Calculated properties

- scandium aluminum nitride ScAl₇N₈ (space group Cm, no. 8), zirconium substitutional on scandium, at the chemical potential limit most favorable to the defect: r²SCAN with HSE06 band edges (remark: further charges may be stable) formation energy (charge +1, Fermi level at VBM) -2.28 eV, formation energy (charge -1, Fermi level at VBM) 8.10 eV
- C₁₄H₁₄O₂S₂ (space group P-1, no. 2): r²SCAN+rVV10 shifted to the HSE06 gap absorption threshold for vertical transitions at α = 1 μm⁻¹ 3.79 eV, theoretical excess of the optical onset over the energy gap 0.06 eV, absorption threshold for vertical transitions at α = 10 μm⁻¹ 3.82 eV, optical absorption coefficient for vertical transitions at a wavelength of 589 nm 0.00 per μm, ideal solar conversion efficiency of a 0.5 micron thick PV cell without phonon-assisted absorption 0.3 %
- glassy GeO₂, zirconium substitutional on germanium, averaged over sites: HSE06 hybrid DFT (remark: this method failed its lab check; a learned potential made the glass; the carrier often lies away from the defect) ε(0/-) − E_v 5.42 eV, E_c − ε(0/-) -0.24 eV
- chromium(II) chloride (space group Pnnm, no. 58): MS2 (remark: in its own antiferromagnetic order) net magnetization 0.00 μB per atom
- PtSnTe (space group Pca21), electrons: r²SCAN+SOC (remark: The undoped crystal's own electrons and holes change the coefficient by 10 μV/K or more up to 10¹⁹ per cm³ at 300 K, up to 10²⁰ at 600 K and up to 10²⁰ at 900 K, and the second set's often at heavier doping and lower temperature too. Those values, of which some even have their sign reversed, hang on the gap, and on giving electrons and holes the same relaxation time. r2SCAN usually makes a gap too narrow. HSE06 gives these bands a gap of 0.17 eV) absolute Seebeck coefficient S(T = 300 K) at doping level N = 1e+18 cm⁻³ 81 μV K⁻¹, absolute Seebeck coefficient S(T = 300 K) at doping level N = 1e+19 cm⁻³ -95 μV K⁻¹, absolute Seebeck coefficient S(T = 300 K) at doping level N = 1e+20 cm⁻³ -83 μV K⁻¹, absolute Seebeck coefficient S(T = 300 K) at doping level N = 1e+21 cm⁻³ -34 μV K⁻¹
- vanadium aluminum carbide V₄AlC₄ (space group I4/m, no. 87): DFT (PBEsol) volume per atom 9.7 Å^3/atom
- bismuth indium oxide Bi₃InO₇ (space group C222₁, no. 20): HSE06 hybrid DFT theoretical band gap E_g 0.37 eV
- CuMnSb₂Se₅ (space group Cmc2₁, no. 36): HSE06 hybrid DFT theoretical E_g (one spin channel) 1.27 eV
- TiBr2F (space group Immm): r²SCAN+U+rVV10 V_zz at the Ti nucleus 5.06 ×10²¹ V/m², η of the EFG at Ti 0.04, magnitude of C_Q(Ti) 30.2 MHz, highest-frequency Ti NQR line 6.48 MHz, V_zz at the Br nucleus -14.2 ×10²¹ V/m², η of the EFG at Br 0.30
- Mg₉InGa₂ intermetallic (space group P4/mmm, no. 123): DFT (PBEsol) formation energy per atom -0.09 eV atom⁻¹
- VN3S2Cl2 (space group P-1): r²SCAN+rVV10 shifted to the HSE06 gap n (λ = 589 nm, E at 30° to a) 1.83, n (λ = 589 nm, E at 41° to b) 2.51, refractive index at 589 nm at 12° to the c axis 2.99
- FeCo₄Al intermetallic (space group P3m1, no. 156), (11-20) facet: r2SCAN meta-GGA workfunction 4.87 eV
- C₈H₂₄Cu₅N₃₄ (space group P-1, no. 2): r²SCAN+rVV10 net magnetization 0.00 μB per atom
- BaLaAg5Al5 (space group Pmmm): r2SCAN meta-GGA orbital-resolved DOS at E_F for Ba 5d (eV⁻¹ per Ba atom) 0.47, orbital-resolved DOS at E_F for La 5d (eV⁻¹ per La atom) 0.83, orbital-resolved DOS at E_F for La 4f (eV⁻¹ per La atom) 0.099, orbital-resolved DOS at E_F for Ag 4d (eV⁻¹ per Ag atom) 0.051, orbital-resolved DOS at E_F for Al 3p (eV⁻¹ per Al atom) 0.42
- hafnium palladium copper phosphide Hf₄PdCuP₂ (space group Pm, no. 6): r2SCAN meta-GGA number of electrons in occupied 3p states per P atom 3.8, E_F-referenced center of mass of the occupied P 3p partial DOS -4.58 eV
- Nd7ThB48 (space group P4/mmm): r2SCAN meta-GGA volume per atom 10.0 Å^3/atom
- C17H16O (space group P21): r²SCAN+rVV10 energy above the convex hull 230 meV/atom, crystal binding energy relative to isolated atoms 5.03 eV atom⁻¹, theoretical density 1.35 g/cm^3
- Y₄Co₃Ni intermetallic (space group Cc, no. 9): r2SCAN meta-GGA theoretical band gap E_g 0.00 eV
- Al2Se2S (space group Imm2): r²SCAN+rVV10 vibrational free energy at 50 K 44 meV/atom, vibrational free energy at 100 K 40 meV/atom, vibrational free energy at 200 K 25 meV/atom, vibrational free energy at 298 K 0.0 meV/atom, vibrational free energy at 600 K -117 meV/atom, vibrational free energy at 1000 K -330 meV/atom
- gallium aluminum nitride Ga₂AlN₃ (space group P6₃mc, no. 186): PET-OMat-S (machine-learned potential) average κ_L at 300 K 132.8 W/(m K), phonon thermal conductivity κ_ph in the plane normal to c at 300 K 151.3 W/(m K), lattice contribution to the c-axis thermal conductivity at 300 K 95.80 W/(m K), lattice thermal conductivity (κ_xx + κ_yy + κ_zz)/3 at 300 K with one isotope per element 144.1 W/(m K)
- Ni(BF₄)₂ (space group C2/c, no. 15): r²SCAN+U+rVV10 energy above the convex hull 18 meV/atom, theoretical density 3.03 g/cm^3
- La6As5F (space group C2/m): r²SCAN+rVV10 density of states at the Fermi energy 0.32 per eV per atom
- BeSiSb₂ (space group I-42d, no. 122): r2SCAN meta-GGA shear modulus G 45 GPa, Young's modulus of elasticity 109 GPa
- NbSbSe₄ (space group C2/m, no. 12): r²SCAN+rVV10 11 component of the elastic stiffness tensor in Voigt notation 43.0 GPa, 12 component of the elastic stiffness tensor in Voigt notation 10.2 GPa, 13 component of the elastic stiffness tensor in Voigt notation 29.7 GPa, 22 component of the elastic stiffness tensor in Voigt notation 99.5 GPa, 23 component of the elastic stiffness tensor in Voigt notation 25.9 GPa, 33 component of the elastic stiffness tensor in Voigt notation 87.6 GPa